DFT-PBEsol predicts that monoclinic MnFe<sub>2</sub>PtPd<sub>2</sub> in P2/m, #10 (remark: not the ground state) has a Pd-site bond length averaged over the 12 nearest neighbours of 2.672 angstrom.